formula & symmetry & case & method & remark & κ_ph at 300 K along the most thermally conductive direction, from the BTE at the HSE06 level [W/m-K] & average isotopically pure lattice thermal conductivity at 300 K (BTE, HSE06) [W/m-K] & a-axis lattice thermal conductivity at 300 K (BTE, HSE06) [W/m-K] & phononic thermal conductivity κ_ph parallel to the crystallographic b axis at 300 K from the BTE at the HSE06 level [W/m-K] & κ_L along c at 300 K (HSE06, phonon BTE) [W/m-K] \\
\hline
NaNi₂O₄ & P2₁/m, No. 11 & temperature: 300 & HSE & without scattering by spins, k-mesh untested & 25.49 & 14.94 & 15.02 & 25.49 & 3.91 \\